Simulation summary

According to r2SCAN+rVV10 with HSE06 band edges, N at the S position in 2H-gallium monosulfide (defect formation energy minimized over growth conditions) has a formation energy with the Fermi level at midgap of 1.56 eV.

At the r2SCAN with HSE06 band edges level, N on O's site in Nd2Ti2O5S2 (I4/mmm) (site 8g at 0 0.5 0.1, in the growth that favours it most) shows a formation energy with the Fermi level at midgap of 1.33 eV.

According to r2SCAN with HSE06 band edges, O on P's site in CuAl3P2Se2 (P-4m2) (in the growth that favours it most) (remark: further charges may be stable) has a formation energy with the Fermi level at midgap of 2.76 eV.

At the r2SCAN with HSE06 band edges level, N at the O position in monoclinic Zn3Mo2O9 (P2_1/m, monoclinic) (crystallographic site 2e at (0.34, 0.25, 0.74), synthesis conditions most favoring the defect) shows a formation energy with the Fermi level at midgap of 2.90 eV.

According to r2SCAN with HSE06 band edges, F on Se's site in Na2PtSe2 (Cmc21) (site 4a at 0 0.05 0.26, in the growth that favours it most) has a formation energy with the Fermi level at midgap of 2.38 eV.

According to r2SCAN with HSE06 band edges, a native Li interstitial in ferroelectric lithium metatantalate (R3c, rhombohedral) (defect formation energy minimized over growth conditions) (remark: further charges may be stable) has a formation energy with the Fermi level at midgap of -0.90 eV.

According to r2SCAN with HSE06 band edges, N at the Se position in tetragonal Cu2InBSe4 (I-4, tetragonal) (defect formation energy minimized over growth conditions) has a formation energy with the Fermi level at midgap of 3.22 eV.

At the r2SCAN with HSE06 band edges level, Ge at the Sb position in orthorhombic PtSiSb (Pbca, orthorhombic) (defect formation energy minimized over growth conditions) shows a formation energy with the Fermi level at midgap of 0.41 eV.

At the r2SCAN with HSE06 band edges level, a native La interstitial in alpha-lanthanum metaborate (defect formation energy minimized over growth conditions) shows a formation energy with the Fermi level at midgap of 5.81 eV.

At the r2SCAN+rVV10 with HSE06 band edges level, C at the Sb position in trigonal SrMg2Sb2 (P-3m1, trigonal) (defect formation energy minimized over growth conditions) shows a formation energy with the Fermi level at midgap of 2.34 eV.

At the r2SCAN+rVV10 with HSE06 band edges level, Te at the Sb position in wurtzite aluminium antimonide (defect formation energy minimized over growth conditions) shows a formation energy with the Fermi level at midgap of 0.54 eV.

According to r2SCAN+rVV10 with HSE06 band edges, Mo at the W position in hexagonal tungsten(IV) sulfide (P-6m2, hexagonal) (Wyckoff site 2h, x = 1/3, y = 2/3, z = 0.32, optimal growth conditions for forming this defect) (remark: further charges may be stable) has a formation energy with the Fermi level at midgap of -0.01 eV.

According to r2SCAN+rVV10 with HSE06 band edges, O at the As position in CuPt-ordered InAs0.5P0.5 (defect formation energy minimized over growth conditions) has a formation energy with the Fermi level at midgap of 1.48 eV.

At the r2SCAN with HSE06 band edges level, a vacancy on the Ga sublattice in orthorhombic InGa2N3 (Cmc2_1, orthorhombic) (equilibrated with the crystal's decomposition phases) (remark: further charges may be stable) shows a formation energy with the Fermi level at midgap of 6.27 eV.

According to r2SCAN with HSE06 band edges, interstitial Al in Bi3Al5O12 (Ia-3d) (in the growth that favours it most) (remark: further charges may be stable) has a formation energy with the Fermi level at midgap of 5.29 eV.

At the r2SCAN with HSE06 band edges level, Al at the Sn position in orthorhombic In2SnO5 (Cmcm, orthorhombic) (defect formation energy minimized over growth conditions) (remark: further charges may be stable) shows a formation energy with the Fermi level at midgap of 1.93 eV.

According to r2SCAN+rVV10 with HSE06 band edges, Cl at the S position in monoclinic barium disulfide (C2/c, monoclinic) (defect formation energy minimized over growth conditions) has a formation energy with the Fermi level at midgap of 1.48 eV.

According to r2SCAN+rVV10 with HSE06 band edges, a vacancy on the Tl sublattice in triclinic Tl2GeSe3 (P-1, triclinic) (most favourable growth environment for this defect, position 2i, (x, y, z) = (0.25, 0.18, 0.89)) has a formation energy with the Fermi level at midgap of 0.37 eV.

According to r2SCAN+rVV10 with HSE06 band edges, N on Se's site in AgMg2InSe4 (Cm) (site 2a at 0.19 0 0.2, in the growth that favours it most) has a formation energy with the Fermi level at midgap of 3.08 eV.

At the r2SCAN with HSE06 band edges level, Cd vacancy in CdZnS2 (P-4m2) (in the growth that favours it most) (remark: further charges may be stable) shows a formation energy with the Fermi level at midgap of 1.80 eV.

At the r2SCAN with HSE06 band edges level, Sn on Sb's site in Na3SbO3 (I-43m) (in the growth that favours it most) (remark: further charges may be stable) shows a formation energy with the Fermi level at midgap of 0.87 eV.

According to r2SCAN with HSE06 band edges, an interstitial H atom in tetragonal perovskite barium metatitanate (defect formation energy minimized over growth conditions) (remark: By its imaginary polar vibration the perfect crystal would distort at 0 K, and these numbers are for the undistorted form) has a formation energy with the Fermi level at midgap of 0.38 eV.

At the r2SCAN with HSE06 band edges level, Mg at the Zn position in rhombohedral IGZO (R3m, rhombohedral) (defect formation energy minimized over growth conditions) shows a formation energy with the Fermi level at midgap of -0.04 eV.

According to r2SCAN+rVV10 with HSE06 band edges, F at the Te position in monoclinic Ag2HgGeTe2S2 (C2, monoclinic) (defect formation energy minimized over growth conditions) has a formation energy with the Fermi level at midgap of 0.74 eV.

According to r2SCAN with HSE06 band edges, interstitial Ag in Ag3AuSe2 (I4132) (in the growth that favours it most) has a formation energy with the Fermi level at midgap of 0.36 eV.

According to r2SCAN+rVV10 with HSE06 band edges, V on Mg's site in MgCdSe2 (P3m1) (in the growth that favours it most) has a formation energy with the Fermi level at midgap of 0.93 eV.

According to r2SCAN with HSE06 band edges, Na at the Sr position in tetragonal Sr3O(CO4) (I4/mcm, tetragonal) (8h position, fractional coordinates 0.18, 0.68, 0, optimal growth conditions for forming this defect) (remark: further charges may be stable) has a formation energy with the Fermi level at midgap of -1.32 eV.

At the r2SCAN+rVV10 with HSE06 band edges level, Ga on Al's site in InGaAlSb3 (Imm2) (in the growth that favours it most) shows a formation energy with the Fermi level at midgap of 0.00 eV.

According to r2SCAN with HSE06 band edges, O on P's site in arsenopyrite-type RhP2 (P21/c) (site 4e at 0.34 0.62 0.13, in the growth that favours it most) (remark: further charges may be stable) has a formation energy with the Fermi level at midgap of 1.68 eV.

At the r2SCAN+rVV10 with HSE06 band edges level, a vacancy on the Cd sublattice in monoclinic Ag2CdGeTe3Se (Cm, monoclinic) (defect formation energy minimized over growth conditions) shows a formation energy with the Fermi level at midgap of 0.96 eV.

At the r2SCAN with HSE06 band edges level, Zr at the La position in langasite-type La3Ga5SnO14 (defect formation energy minimized over growth conditions) (remark: By its imaginary polar vibration the perfect crystal would distort at 0 K, and these numbers are for the undistorted form) shows a formation energy with the Fermi level at midgap of 0.91 eV.

According to r2SCAN with HSE06 band edges, Li at the Sr position in orthorhombic Ba3Sr4O7 (Immm, orthorhombic) (most favourable growth environment for this defect, position 4i, (x, y, z) = (0, 0, 0.29)) (remark: further charges may be stable) has a formation energy with the Fermi level at midgap of 0.10 eV.